{"formula": "diamond cubic Si", "sg": "Fd-3m", "xc": "PBEsol", "unit cell volume (8 atoms) [Å³]": 160.3}
{"formula": "SiSn", "sg": "P3m1, No. 156", "xc": "PET-OMAD-S (machine-learned potential)", "unit cell volume [Å³]": 160.2, "number of formula units Z": 3}
{"formula": "Zr3Co2PdAl3", "sg": "P-62m", "xc": "PBEsol", "volume of the unit cell [Å³]": 144.1, "number of atoms in the cell": 9}
{"formula": "In2SnTe2S3", "sg": "P1, No. 1", "xc": "PBEsol", "conventional cell volume [Å³]": 271.6, "number of formula units Z": 1, "volume per atom [Å³]": 33.95}
{"formula": "HfTiSnSiO8", "sg": "I-4m2, No. 119", "xc": "r2SCAN", "cell volume V (24 atoms) [Å³]": 272.7, "volume per atom [Å³]": 11.36}
{"formula": "Mg2ZnO3", "sg": "P-3m1", "xc": "PBE", "unit cell volume (6 atoms) [Å³]": 58.73}
{"formula": "RbK2Ba3P3", "sg": "Amm2", "xc": "r2SCAN+rVV10", "volume of the conventional unit cell [Å³]": 593.6, "number of formula units Z": 2, "volume per atom [Å³]": 32.98}
{"formula": "GaAl5N5As", "sg": "Cm, No. 8", "xc": "PBEsol", "volume of the conventional unit cell (24 atoms) [Å³]": 290.6}
{"formula": "Sc2V3O8", "sg": "C2/m, No. 12", "xc": "HSE06", "volume of the unit cell (26 atoms) [Å³]": 281.8}
{"formula": "ZrFeCo4Al2", "sg": "P4/mmm, No. 123", "xc": "r2SCAN", "volume of the unit cell [Å³]": 100.6, "number of formula units Z": 1, "volume per atom [Å³]": 12.58}
{"formula": "Ti5Si", "sg": "Cmmm, No. 65", "xc": "r2SCAN", "unit-cell volume [Å³]": 193.4, "number of atoms in the cell": 12}
{"formula": "CaCdOS", "sg": "P6_3mc, No. 186", "xc": "PBEsol", "cell volume (8 atoms) [Å³]": 153.5}
{"formula": "CeVO3", "sg": "Pm-3m, No. 221", "xc": "MACE-MPA-0 (machine-learned potential)", "cell volume (5 atoms) [Å³]": 60.57}
{"formula": "LuMgHf2N4", "sg": "I-4m2, No. 119", "xc": "r2SCAN", "volume of the conventional unit cell [Å³]": 187.5, "number of formula units Z": 2}
{"formula": "SrHfP2O8", "sg": "P-3, No. 147", "xc": "PBEsol", "unit cell volume (Z = 1) [Å³]": 166.5}
{"formula": "Na8GaAl4HSi6BO26F", "sg": "P1, No. 1", "xc": "r2SCAN", "unit cell volume (Z = 1) [Å³]": 641.3, "volume per atom [Å³]": 13.36}
{"formula": "CaCu", "sg": "Cmcm, No. 63", "xc": "r2SCAN", "unit cell volume [Å³]": 188.7, "number of formula units Z": 4}
{"formula": "Na3MoO4Cl", "sg": "P4/nmm, No. 129", "xc": "vdW-DF2", "volume of the unit cell (Z = 2) [Å³]": 308.7}
{"formula": "YTi2Rh3", "sg": "P4/mmm, No. 123", "xc": "r2SCAN", "unit cell volume [Å³]": 99.04, "number of atoms in the cell": 6}
{"formula": "ZrSSe", "sg": "I2_12_12_1, No. 24", "xc": "MACE-MPA-0+D3(BJ) (machine-learned potential)", "remark": "doubtful: it relaxed to a cell whose proportions differ from the given one's by over 8%", "unit cell volume [Å³]": 350.9, "number of atoms in the cell": 12}
{"formula": "zinc-blende CdTe", "xc": "Stillinger-Weber (force field)", "unit cell volume [Å³]": 275.4, "number of atoms in the cell": 8, "volume per atom [Å³]": 34.43}
{"formula": "TiIrSiO6", "sg": "P4_2nm, No. 102", "xc": "r2SCAN+U", "unit cell volume [Å³]": 173.2, "number of atoms in the cell": 18}
{"formula": "scheelite SrWO4", "sg": "I41/a", "xc": "r2SCANh", "volume of the conventional unit cell [Å³]": 350.4, "number of atoms in the cell": 24}
{"formula": "CoPd3", "sg": "P4/mmm, No. 123", "xc": "PET-OMat-S (machine-learned potential)", "cell volume (Z = 1) [Å³]": 58.02}
{"formula": "Cs2CdGeS2O2", "sg": "C2", "xc": "r2SCAN", "cell volume [Å³]": 415.3, "number of formula units Z": 2}
{"formula": "HfWSn", "sg": "I4/mmm, No. 139", "xc": "BLYP", "unit cell volume (Z = 4) [Å³]": 264.4, "volume per atom [Å³]": 22.03}
{"formula": "HgZnSSe", "sg": "P3m1, No. 156", "xc": "r2SCAN", "unit cell volume [Å³]": 195.2, "number of formula units Z": 2, "volume per atom [Å³]": 24.40}
{"formula": "La3Pd12Ga", "sg": "P4/mmm, No. 123", "xc": "r2SCAN", "unit cell volume (16 atoms) [Å³]": 281.8}
{"formula": "AlGe2", "sg": "P42/ncm", "xc": "r2SCAN", "unit cell volume [Å³]": 282.1, "number of atoms in the cell": 12}
{"formula": "AlOCl", "sg": "Pmmn, No. 59", "xc": "PBE", "unit-cell volume (6 atoms) [Å³]": 103.3, "volume per atom [Å³]": 17.22}
{"formula": "AgCu2", "sg": "P-3m1", "xc": "PBEsol", "unit-cell volume [Å³]": 39.76, "number of formula units Z": 1, "volume per atom [Å³]": 13.25}
{"formula": "SnSc2Se4", "sg": "I-4m2, No. 119", "xc": "PET-MAD-S 1.6 (machine-learned potential)", "conventional cell volume [Å³]": 353.8, "number of formula units Z": 2}